crystal	theory	remark	result
a-Al0.68Si0.32O0.992N0.446	r2SCAN+rVV10	a learned potential made the glass	harmonic lattice specific heat CV at 500 K 0.995 J g⁻¹ K⁻¹; harmonic lattice specific heat CV at 600 K 1.06 J g⁻¹ K⁻¹
Ni70Si30 metallic glass	r2SCAN	a learned potential made the glass	harmonic lattice specific heat CV at 100 K 0.240 J g⁻¹ K⁻¹; harmonic lattice specific heat CV at 150 K 0.338 J g⁻¹ K⁻¹; harmonic lattice specific heat CV at 200 K 0.394 J g⁻¹ K⁻¹; harmonic lattice specific heat CV at 250 K 0.428 J g⁻¹ K⁻¹; harmonic lattice specific heat CV at 300 K 0.448 J g⁻¹ K⁻¹; harmonic lattice specific heat CV at 400 K 0.471 J g⁻¹ K⁻¹